DFT results

## Ga2Co7Y3 (space group R-3m)
DFT-r2SCAN results
energy above hull: 84 meV/atom
cohesive energy: 4.48 eV/atom
states at Fermi level: 0.60 per eV per atom
unenhanced Sommerfeld coefficient: 17.0 mJ/(mol K²)
density: 7.48 g/cm³

## Nb8Sr7BaO24 (space group Pm-3m)
DFT-r2SCAN results
energy above hull: 3 meV/atom
cohesive energy: 6.45 eV/atom
states at Fermi level: 0.25 per eV per atom
unenhanced Sommerfeld coefficient: 24.0 mJ/(mol K²)
density: 5.89 g/cm³

## FeYSi3 (space group Cmmm)
DFT-r2SCAN results
energy above hull: 80 meV/atom
cohesive energy: 5.01 eV/atom
states at Fermi level: 0.40 per eV per atom
unenhanced Sommerfeld coefficient: 4.75 mJ/(mol K²)
density: 4.54 g/cm³

## BiIn5Mg4 (space group Pmmm)
DFT-r2SCAN results
energy above hull: 99 meV/atom
cohesive energy: 2.17 eV/atom
states at Fermi level: 0.40 per eV per atom
unenhanced Sommerfeld coefficient: 9.4 mJ/(mol K²)
density: 6.01 g/cm³
formation energy with spin-orbit coupling: -0.063 eV/atom

## Sn2Ir2Mg (space group Pmmn)
DFT-r2SCAN results
energy above hull: 1 meV/atom
cohesive energy: 4.87 eV/atom
states at Fermi level: 0.40 per eV per atom
unenhanced Sommerfeld coefficient: 4.65 mJ/(mol K²)
density: 11.41 g/cm³
formation energy with spin-orbit coupling: -0.347 eV/atom

## Zn3AuRh2Y3 (space group P-62m)
DFT-r2SCAN results
energy above hull: 19 meV/atom
cohesive energy: 4.19 eV/atom
states at Fermi level: 0.45 per eV per atom
unenhanced Sommerfeld coefficient: 9.63 mJ/(mol K²)
density: 8.25 g/cm³
formation energy with spin-orbit coupling: -0.739 eV/atom

## CoNi2Se4 (space group C2/m)
DFT-r2SCAN results
energy above hull: 69 meV/atom
cohesive energy: 3.76 eV/atom
states at Fermi level: 0.37 per eV per atom
unenhanced Sommerfeld coefficient: 6.16 mJ/(mol K²)
density: 7.00 g/cm³

## Pt6NiMo (space group P4/mmm)
DFT-r2SCAN results
energy above hull: 13 meV/atom
cohesive energy: 5.75 eV/atom
states at Fermi level: 0.90 per eV per atom
unenhanced Sommerfeld coefficient: 16.88 mJ/(mol K²)
density: 18.61 g/cm³
formation energy with spin-orbit coupling: -0.194 eV/atom

## Zn5Au6Ag (space group Cmmm)
DFT-r2SCAN results
energy above hull: 13 meV/atom
cohesive energy: 2.76 eV/atom
states at Fermi level: 0.23 per eV per atom
unenhanced Sommerfeld coefficient: 6.4 mJ/(mol K²)
density: 14.02 g/cm³
formation energy with spin-orbit coupling: -0.200 eV/atom

## AlInV4N2 (space group P-6m2)
DFT-r2SCAN results
energy above hull: 95 meV/atom
cohesive energy: 5.07 eV/atom
states at Fermi level: 0.53 per eV per atom
unenhanced Sommerfeld coefficient: 9.92 mJ/(mol K²)
density: 6.22 g/cm³

## La4SiSbN (space group Cmcm)
r2SCAN+rVV10 results
energy above hull: 76 meV/atom
cohesive energy: 5.30 eV/atom
states at Fermi level: 0.55 per eV per atom
unenhanced Sommerfeld coefficient: 9.03 mJ/(mol K²)
density: 6.00 g/cm³
formation energy with spin-orbit coupling: -1.111 eV/atom

## GaNi6Ta (space group P4/mmm)
DFT-r2SCAN results
energy above hull: 0.0 meV/atom
cohesive energy: 5.18 eV/atom
states at Fermi level: 0.16 per eV per atom
unenhanced Sommerfeld coefficient: 3.04 mJ/(mol K²)
density: 10.87 g/cm³
formation energy with spin-orbit coupling: -0.345 eV/atom

## PuSi2 (space group P6/mmm)
DFT-r2SCAN results
energy above hull: 0.0 meV/atom
cohesive energy: 4.80 eV/atom
states at Fermi level: 0.42 per eV per atom
unenhanced Sommerfeld coefficient: 3.00 mJ/(mol K²)
density: 8.85 g/cm³
formation energy with spin-orbit coupling: -0.609 eV/atom
experiment: density = 9.18 g/cm³ (β, pycnometric)

## BaIn2Al (space group Cmcm)
DFT-r2SCAN results
energy above hull: 99 meV/atom
cohesive energy: 3.00 eV/atom
states at Fermi level: 0.32 per eV per atom
unenhanced Sommerfeld coefficient: 3.00 mJ/(mol K²)
density: 5.52 g/cm³

## RuMgY2 (space group Pnma)
DFT-r2SCAN results
energy above hull: 71 meV/atom
cohesive energy: 4.28 eV/atom
states at Fermi level: 0.56 per eV per atom
unenhanced Sommerfeld coefficient: 5.24 mJ/(mol K²)
density: 4.94 g/cm³

## Zn4IrY5 (space group P4/mmm)
DFT-r2SCAN results
energy above hull: 27 meV/atom
cohesive energy: 3.86 eV/atom
states at Fermi level: 0.73 per eV per atom
unenhanced Sommerfeld coefficient: 17.3 mJ/(mol K²)
density: 6.77 g/cm³
formation energy with spin-orbit coupling: -0.490 eV/atom